| Formula | Space group | Functional | Result |
|---|---|---|---|
| CrTiF6 | P-1 | r2SCAN+U | mean phonon frequency (Cr) 338 cm-1; mean phonon frequency (Ti) 316 cm-1; mean phonon frequency (F) 306 cm-1 |
| Th2N2S | #164 | DFT (r2SCAN) | mean phonon frequency (Th) 125 cm-1; mean phonon frequency (N) 440 cm-1; mean phonon frequency (S) 212 cm-1 |
| demicheleite-(Br) (BiSBr) | Pnma | r2SCAN+rVV10 | mean phonon frequency (Bi) 76 cm-1; mean phonon frequency (S) 243 cm-1; mean phonon frequency (Br) 91 cm-1 |
| YAgSeS | Cmm2 | DFT (r2SCAN) | mean phonon frequency (Ag) 71 cm-1; mean phonon frequency (Y) 133 cm-1; mean phonon frequency (Se) 140 cm-1; mean phonon frequency (S) 219 cm-1 |